Computed values

Calculations on Ti₂ZnB₂ [P6̄m2, No. 187] with r2SCAN meta-GGA yield a unit cell volume of 59.65 Å³, a number of formula units Z of 1 and a volume per atom of 11.93 Å³.

With PET-OMat-S (machine-learned potential), we obtain for MnFe$_{4}$ [I4/mmm] a unit cell volume (Z = 2) of 112.5 Å³.